[r2SCAN+U] CuCoF₇ [Imma]: formation energy per atom = -1.67 eV per atom
[r2SCAN+rVV10] Nb7Te12 [C2/m]: D(EF) with spin-orbit interaction = 0.52 per eV per atom
[HSE06 hybrid DFT] NaSr₃Be₃B₃O₉F₄ [R3m], Fᵢ⁰ defect, 46-site supercell: calculated max. energy gap near EF = 4.937 eV, calculated occupied-unoccupied gap = 1.957 eV, net spin magnetic moment per cell = 1 μB, largest single-site spin moment (m_max) = 0.376 μB
[r2SCAN meta-GGA] FrSeO2F [P21/m]: average Bader charge of Fr = 0.93 e, average Bader charge of Se = 2.05 e, average Bader charge of O = -1.14 e, average Bader charge of F = -0.70 e
[r2SCAN meta-GGA] monoclinic Cu₂SiS₃: largest phonon frequency in the Brillouin zone = 578 cm^-1, highest LO phonon frequency at Γ = 578 cm^-1, mean vibrational frequency = 241 cm^-1, Debye temperature from the mean phonon frequency = 463 K, width of the widest forbidden frequency range between phonon bands = 59 cm^-1, zero-point energy = 44.9 meV per atom
[r2SCAN meta-GGA] CaNbRu [P4/nmm]: volume-normalized absorption cross section of a small nanosphere in water (400–700 nm) = 13 μm²/μm³, volume-normalized absorption cross section of a small nanosphere in water (700–1350 nm) = 5.8 μm²/μm³
[r2SCAN meta-GGA] VCrGaN [P6₃mc]: incompressibility = 154 GPa
[r2SCAN meta-GGA] CoTi₂WN₅ [Cmme]: theoretical density = 5.86 g/cm³, atomisation energy per atom = 5.93 eV per atom, DOS(EF) = 0.13 per eV per atom